According to r2SCAN+rVV10, As₂O₇Zn₂ (C2/c) has a cell volume V (44 atoms) of 530.2 Å³.
According to r2SCAN+U, high-pressure clinoenstatite (MgO₃Si) has a cell volume V of 403.6 Å³ and a number of formula units Z of 8.
According to r²SCAN, RhZnAl4 (I41/amd) has a cell volume V (24 atoms) of 407.0 Å³.
At the PET-MAD-S 1.6+D3(BJ) (machine-learned potential) level, CaSSeSn (I4̄m2) shows a cell volume V of 400.1 Å³ and a number of formula units Z of 4.